Simulation summary

[r²SCAN] orthorhombic Nb₂V₃Zn (space group Amm2, No. 38): average DOS within approximately ±0.4 eV of the Fermi level = 1.084 states/eV per atom, highest Γ-point phonon frequency of the simulation cell = 286.8 1/cm, mixing energy relative to V₅Zn and Nb₅Zn in the Cmmm structure = 44.66 meV per atom
[r2SCAN+U] tetragonal CaFeSn₂O₆ (space group P4₂/nmc, No. 137), evaluated at temperature T = 300 K: median mean free path of heat-carrying phonons = 33 nm, median v_g (heat carriers) = 3.5 km s⁻¹, median heat-carrier lifetime = 10 ps
[HSE] rhombohedral Mg₇Hg₈ReSe₈S₈ (space group R3m, No. 160): calculated electronic band gap = 0.69 eV
[r²SCAN] orthorhombic Zn₃HgSe₂Te₂ (space group Amm2, No. 38): B_0 = 53 GPa
[r2SCAN+rVV10 with HSE06 band edges] TlBiTe2 (space group R-3m), Te vacancy, in the growth that favours it most (remark: further charges may be stable): formation energy in the +2 charge state with the Fermi level at the valence band maximum = 0.50 eV, formation energy in the +1 charge state with the Fermi level at the valence band maximum = 1.04 eV, formation energy in the 0 charge state with the Fermi level at the valence band maximum = 1.36 eV, formation energy in the -1 charge state with the Fermi level at the valence band maximum = 2.13 eV, formation energy in the -2 charge state with the Fermi level at the valence band maximum = 2.41 eV
[r2SCAN+rVV10 with HSE06 band edges] P-3m1 HfSe2(0001) on P-62m CaAgAs(10-10): hole barrier from HfSe₂ into CaAgAs = -0.855 eV
[r²SCAN] tetragonal Sr₂GeO₄ (space group I4/mmm, No. 139), evaluated at temperature T = 300 K: frequency at 50% cumulative lattice thermal conductivity = 77 1/cm, frequency at 90% cumulative lattice thermal conductivity = 280 1/cm
[r2SCAN+U+rVV10] monoclinic FeAl₂I₈ (space group C2/m, No. 12): mean local plus induced spin moment per Fe atom = 4 μB
[r²SCAN] La3Al4Sn2 (space group P-62m): NN Al–Al separation = 2.84 Å, distance between the nearest lanthanum and aluminum atoms = 2.99 Å, distance between the nearest aluminum and tin atoms = 3.04 Å
[r2SCAN with HSE06 band edges] monoclinic HfO₂ (space group P2₁/c, No. 14), arsenic replacing oxygen (AsO), Wyckoff 4e, x = 0.43, y = 0.17, z = 0.66 (remark: further charges may be stable): no-phonon line energy for hole trapping by the defect in charge state -1 = 3.42 eV, average phonon energy ⟨ħω⟩ for hole trapping at a defect of charge -1 = 54 meV, emission peak energy for radiative hole capture in charge state -1 = 2.43 eV
[PET-OMAD-S (machine-learned potential)] MgInAl (space group Imma) (remark: without LO-TO splitting): top zone-centre optical mode = 387 1/cm
[r2SCAN+rVV10] RbCdSb (space group P4/nmm): distance between the nearest cadmium and antimony atoms = 2.97 Å, distance between the nearest rubidium and antimony atoms = 3.66 Å
[r²SCAN] cubic ScPo (space group Fm3̄m, No. 225) (remark: the magnetic order is undecided): largest atomic magnetic moment = 0.27 μB, magnetization = 0.00 T, Fermi-level spin polarization magnitude = 0.00 %, energy change from FM to the most stable non-FM ordering = -2 meV per magnetic atom
[r²SCAN] hexagonal Pd₆Sn₂Te (space group P6̄2m, No. 189): calculated band gap including spin-orbit coupling = 0.00 eV
[r²SCAN] CsCl-type DyZn: Bader volume averaged over Dy sites = 18.9 Å³, Bader volume averaged over Zn sites = 25.6 Å³
[r²SCAN] palmierite-type Ba₃Nb₂O₈: B_0 = 74 GPa
[r²SCAN] rhombohedral Ti₂V₁₁ (space group R3̄m, No. 166): magnetization = 0.11 T, spin polarization of the density of states at the Fermi level = -20 %
[r2SCAN+rVV10 with HSE06 band edges] orthorhombic BaLaAgSe₂S (space group Cmcm, No. 63), sulfur vacancy defect (VS), growth conditions giving the lowest defect formation energy (remark: further charges may be stable): formation energy in the +2 charge state with the Fermi level at the valence band maximum = 0.65 eV, formation energy in the +1 charge state with the Fermi level at the valence band maximum = 1.60 eV, formation energy in the 0 charge state with the Fermi level at the valence band maximum = 2.54 eV
[r2SCAN+rVV10] monoclinic CaZn(TeO₃)₂ (space group C2/c, No. 15): electron m* at 8° relative to the a–b plane normal = 1.8 m0, electron mass parallel to the b-axis = 3.3 m0, electron effective mass m_e* at 8° from a = 4.8 m0
[r²SCAN] monoclinic Ba₂Sr₄Ca (space group C2/m, No. 12): cohesive energy per atom = 1.85 eV/atom, mass density = 2.72 g/cc
[r2SCAN+SOC] Sr2Cu2ZrS5 (space group C2/m) (remark: The undoped crystal's own electrons and holes change the coefficient by 10 μV/K or more up to 10¹⁸ per cm³ at 300 K, up to 10¹⁹ at 600 K and up to 10²⁰ at 900 K, and the second set's often at heavier doping and lower temperature too. Those values, of which some even have their sign reversed, hang on the gap, and on giving electrons and holes the same relaxation time. r2SCAN usually makes a gap too narrow. HSE06 gives these bands a gap of 0.91 eV): undoped conductivity-to-relaxation-time ratio in the third most conductive principal direction at room temperature = 0.0018 ×10¹⁸ per Ω m s, undoped conductivity-to-relaxation-time ratio in the third most conductive principal direction at 600 K = 0.081 ×10¹⁸ per Ω m s, undoped conductivity-to-relaxation-time ratio in the third most conductive principal direction at 900 K = 0.34 ×10¹⁸ per Ω m s
[r2SCAN+U] tetragonal AcPaMo₂O₈ (space group I4̄, No. 82): local magnetic moment on Pa = 0.16 μB
[r²SCAN] Pd4AuZn5 (space group P4/mmm) (remark: metallic, and in good metals electrons carry most of the heat): bulk modulus divided by modulus of rigidity = 3.34, longitudinal wave velocity = 4.42 km s⁻¹, S-wave velocity V_S = 2.04 km s⁻¹, average sound velocity = 2.30 km s⁻¹, θ_Debye = 283 K, minimum lattice thermal conductivity κ_min = 0.80 W m-1 K-1
[HSE] triclinic SrCu(SeO₄)₂ (space group P1̄, No. 2): calculated minimum direct energy gap = 4.23 eV
[r²SCAN] tetragonal YSn₃ (space group I4/mmm, No. 139): bare Drude plasma energy = 6.42 eV, minimum unscreened plasma energy over polarizations = 5.41 eV, lowest volume plasmon energy E_p = 13.97 eV, plasmonic FOM (−Re ε/Im ε) at 633 nm = 0.74, solar absorptance α_s (opaque) = 24 %, visible light transmittance of a 10 nm film = 17 %
[HSE] cubic Gd₄Pd₃PtBi₄ (space group P4̄3m, No. 215): calculated electronic band gap = 0.00 eV
[a dielectric-dependent hybrid+SOC] La₀.₅Bi₀.₅ScO₃/PbHfO₃ heterojunction on a (001) PbHf₀.₅Sn₀.₅O₃ substrate: hole barrier from La₀.₅Bi₀.₅ScO₃ into PbHfO₃ = -0.140 eV, calculated energy gap of La₀.₅Bi₀.₅ScO₃ = 3.853 eV, calculated energy gap of PbHfO₃ = 3.601 eV
[r2SCAN+SOC] Rb2AgScI6 (space group Fm-3m): valence-band spin-splitting energy = 0.00 meV, k-linear spin-splitting coefficient of the valence band = 0.00 eV Å, CB spin splitting = 0.00 meV, spin-splitting coefficient α for conduction electrons = 0.00 eV Å
[r²SCAN] tetragonal FeRh₄Ga₅ (space group P4/mmm, No. 123): mass density = 10.12 g/cc, decomposition energy ΔE_d (compound minus competing phases) = 44 meV per atom, cohesive energy per atom = 4.64 eV/atom, DOS at E_F = 0.28 per eV per atom
[r²SCAN] Ba2Ir3SbO12 (space group C2): magnetic moment per atom = 0.00 Bohr magnetons per atom
[PBEsol+DMFT at 600 K with a fixed double counting] Mn4Al3 (space group C2/m): proportion of states on the magnetic ions at the poorer edge of the DMFT band gap, defined as 0 if the gap is absent or set by a broad band = 0.00 %
[optPBE-vdW] GaBNP, indium replacing gallium (InGa) in a sheet, sublattice concentration 1/8: valence band maximum below the vacuum level = 5.52 eV